{"formula": "triclinic EuCaP2O7", "sg": "No. 2", "xc": "r²SCAN", "formation energy relative to the convex hull [meV per atom]": 9, "crystal binding energy relative to isolated atoms [eV/atom]": 5.79, "mass per unit volume [g/cm^3]": 4.19}
{"formula": "Mg2NbN3", "sg": "C2/c", "xc": "r²SCAN", "mean Bader charge on magnesium atoms [e]": 1.72, "mean Bader charge on niobium atoms [e]": 2.39, "mean Bader charge on nitrogen atoms [e]": -1.94}
{"formula": "orthorhombic GaInZnZr", "sg": "No. 47", "xc": "r²SCAN", "imaginary part of the dielectric constant due to interband transitions at 3 eV": 18, "imaginary part of the dielectric constant due to interband transitions at 5 eV": 13}
{"formula": "hexagonal K2Mn3V2O11C", "sg": "No. 176", "xc": "r²SCAN+U", "elastic stiffness constant C11 [GPa]": 121, "elastic stiffness constant C12 [GPa]": 52.2, "elastic stiffness constant C13 [GPa]": 47.0, "elastic stiffness constant C33 [GPa]": 146, "elastic stiffness constant C44 [GPa]": 28.2}